First-principles data

DFT-PBEsol run on Hf2 S2 Se1 Te1 (No. 44) finished: volume of the unit cell (24 atoms) = 598.2 Å³
rev-vdW-DF2 run on orthorhombic SnSe (No. 62) finished: volume of the unit cell = 218.8 Å³, number of atoms in the cell = 8